rev-vdW-DF2 predicts that trigonal AgNiRhCl₆ (P3̄1m) has a unit cell volume of 385.6 Å³ and a number of atoms in the cell of 18.
PET-OMat-S (machine-learned potential) gives hexagonal YLa (P6̄m2) a unit cell volume (Z = 1) of 70.44 Å³.
r2SCAN gives rhombohedral Ba₇Ta₆O₂₁ (R3̄m) a unit cell volume (hexagonal axes) of 1445 Å³ and a number of formula units Z of 3.
r2SCAN+rVV10 predicts that tetragonal BaAg₂Se₂ (I4/mmm) has a volume of the unit cell of 245.2 Å³ and a number of atoms in the cell of 10.
PBEsol predicts that BC2N (Pmm2) has a volume of the unit cell (Z = 1) of 23.36 Å³ and a volume per atom of 5.839 Å³.
r2SCAN gives hexagonal HoPtIn (P6̄2m) a unit cell volume of 191.6 Å³ and a number of formula units Z of 3.
vdW-DF3-opt1 predicts that orthorhombic KTlInBr₃ (Imm2) has a unit cell volume of 417.4 Å³ and a number of formula units Z of 2.
r2SCAN gives fcc Pd a unit-cell volume (4 atoms) of 59.85 Å³.
PBEsol gives tetragonal YIn₂GaN₄ (P4̄2m) a cell volume V (8 atoms) of 119.2 Å³.
PBE predicts that orthorhombic BaCO₃ (Pnma) has a unit cell volume (20 atoms) of 314.8 Å³.
r2SCAN+D4 gives monoclinic Cu₃(TeO₃)₂F₂ (C2/m) a volume of the conventional unit cell of 353.1 Å³, a number of atoms in the cell of 26 and a volume per atom of 13.58 Å³.
PBE predicts that β-Ga₂O₃ has a conventional cell volume (Z = 4) of 219.2 Å³.
r2SCAN gives Zr16N15 (Im-3m) a volume of the unit cell of 771.9 Å³ and a number of formula units Z of 2.
r2SCAN+rVV10 predicts that monoclinic NaAg₂PtCl₈ (P2/m) has a unit cell volume of 278.3 Å³ and a number of atoms in the cell of 12.
optPBE-vdW gives monoclinic Ba₂SbSnAs (P2₁/m) a unit cell volume (Z = 2) of 395.9 Å³.
r2SCAN+rVV10 predicts that trigonal Li₂SrSiTe₄ (P3₁21) has a cell volume V (Z = 3) of 746.6 Å³.
vdW-DF-cx predicts that rhombohedral GeSbTe₃ (R3m) has a unit cell volume (hexagonal axes) of 436.6 Å³ and a number of formula units Z of 3.
HSE06 gives cubic PbNbO₃ (Pm3̄m) a volume of the unit cell (5 atoms) of 66.01 Å³ and a volume per atom of 13.20 Å³.
SevenNet-0 (machine-learned potential) gives SnGe (F-43m) a conventional cell volume of 240.0 Å³ and a number of formula units Z of 4.
r2SCAN+U gives monoclinic (NH₄)₃Cu₄F₁₁ (C2) a unit cell volume (Z = 2) of 561.6 Å³.
PET-MAD-S 1.6 (machine-learned potential) gives SrGeBr6 (Fm-3m) a unit cell volume of 1326 Å³, a number of atoms in the cell of 32 and a volume per atom of 41.43 Å³.
r2SCAN+D3(BJ) gives orthorhombic ZrNAt (Pmmn) a conventional cell volume (6 atoms) of 151.9 Å³.
r2SCAN predicts that Sr2PtNiO6 (R-3) has a cell volume (hexagonal axes) of 353.0 Å³ and a number of atoms in the cell of 30.
PET-OMAD-S (machine-learned potential) predicts that tetragonal Pb₂TeS (P4/mmm) has a volume of the conventional unit cell of 119.9 Å³, a number of atoms in the cell of 4 and a volume per atom of 29.97 Å³.
r2SCAN gives tetragonal Mg₃ZnO₄ (P4/mmm) a cell volume of 75.05 Å³, a number of formula units Z of 1 and a volume per atom of 9.381 Å³.
SevenNet-l3i5 (machine-learned potential) gives orthorhombic KAg₂PSe₄ (I222) a unit cell volume of 434.7 Å³ and a number of formula units Z of 2.
PBE gives orthorhombic Na₂S₂O₆ (Pnnm) a volume of the conventional unit cell (20 atoms) of 296.8 Å³.
OFR2 gives cubic AgYScAl (F4̄3m) a conventional cell volume of 344.4 Å³ and a number of atoms in the cell of 16.
r2SCAN gives monoclinic La₆VN (P2₁/m) a unit-cell volume of 993.3 Å³, a number of formula units Z of 4 and a volume per atom of 31.04 Å³.
PBE gives monoclinic Be₂Ge₂As₃P (Pm) a unit-cell volume (8 atoms) of 158.3 Å³ and a volume per atom of 19.79 Å³.
r2SCAN+rVV10 gives monoclinic ClF (P2₁/c) a volume of the unit cell of 141.7 Å³ and a number of atoms in the cell of 8.
PBEsol gives MgMnH6 (P312) (remark: not the ground state) a unit cell volume (Z = 1) of 64.37 Å³ and a volume per atom of 8.046 Å³.